Simulation summary

We ran r2SCAN on K2Ga2O2TeS (Pmm2) (3 + 3 superlattice) and found that its mean interatomic distance between sulfur and its 2 nearest neighbouring atoms is 2.320 Å.